potassium cobalt manganese sulfide K₂CoMn₂S₄ (Ibam, No. 72) by r2SCAN+rVV10 => net magnetic moment 0.00 μB per formula unit
CdAg₂GeTe₂S₂ (C2, No. 5) by r2SCAN+rVV10 => total magnetic moment per formula unit 0.00 μB
Sn₂BaAsN (C2/c, No. 15) by r²SCAN => magnetic moment per formula unit 0.00 μB
LaMnSi2 (Cmcm) by PBE (remark: other calculations of this phase find no net moment) => magnetic moment per formula unit 1.90 μB
intermetallic LaIr₂Ga₃ (Cmcm, No. 63) by r²SCAN => net magnetic moment 0.00 μB/formula unit
low-temperature 4H-strontium manganese trioxide by LAK (remark: not the ground state) => magnetic moment per formula unit 3.01 μB
RbK2FeF6 (P21/c) by r²SCAN (remark: another spin order may be lower) => total spin moment 5.0 μB/formula unit
YCaB₄C₄ (P4/m, No. 83) by PBEsol => net moment m per formula unit 0.00 μB
intermetallic Fe₁₀Ga₅Sn (Immm, No. 71) by WC (remark: another spin order may be lower) => magnetic moment 19.53 μB/formula unit
nickel zinc germanide Ni₂ZnGe (Fm-3m, No. 225) by r²SCAN => net moment per formula unit 0.00 μB
barium tungsten oxide Ba₂WO₅ (P1, No. 1) by HSE06 => net moment per formula unit 0.00 μB
GaNiFe₂ inverse Heusler alloy by PBEsol => total magnetic moment 4.78 μB/formula unit
zinc manganese chloride ZnMn₅Cl₁₂ (C2/m, No. 12) by r2SCAN+U+rVV10 => net magnetic moment 5.00 μB/formula unit
Pt₃NiCaS₅O₃ (Cm, No. 8) by r²SCAN (remark: not the ground state) => total magnetic moment 2.00 μB per formula unit
bismuth tantalum sulfide BiTa₂S₇ (C2/m, No. 12) by r2SCAN+rVV10 => magnetic moment per formula unit 0.00 μB
platinum zinc aluminum silicide Pt₂ZnAl₂Si (P-4m2, No. 115) by r²SCAN => magnetic moment 0.00 μB/formula unit
VCs₃O₃Se (R3c, No. 161) by r2SCAN+rVV10 => M_tot 0.00 μB per formula unit
GaMnNO (Pca2₁, No. 29) by vdW-DF-cx (remark: not the ground state) => magnetic moment 5.0 μB per formula unit
intermetallic VAu₄ (I4/m, No. 87) by r²SCAN => magnetic moment 0.00 μB per formula unit
zinc antimonide ZnSb₂ (P4₂/ncm, No. 138) by r2SCAN+rVV10 => total magnetic moment 0.00 μB per formula unit
cesium yttrium zinc telluride CsYZnTe₃ (Cmcm, No. 63) by r²SCAN => magnetic moment 0.00 μB per formula unit
Nd2PO2Cl (P21/m) by r²SCAN (remark: 4f moments left out) => total spin moment 0.00 μB/formula unit
MgSiTeO₆ (P4₂nm, No. 102) by HSE06 => total magnetic moment per formula unit 0.00 μB
Al₄Zn₇Cu₆Se₈S₈ (P1, No. 1) by r²SCAN => net moment m per formula unit 0.00 μB